DFT results

crystal & space group & method & net magnetic moment [μB/atom] \\
\hline
Bi2GeS4 & R3m & r²SCAN+rVV10 & 0.00 \\
La3YSb4Te4 & #25 & r²SCAN+rVV10 & 0.00 \\